DFT results

When TiMo4 (C2/m) is calculated with r2SCAN, the shortest distance from Ti to its first shell of neighbours is 2.711 Å and the longest distance from Ti to its first shell of neighbours is 2.776 Å.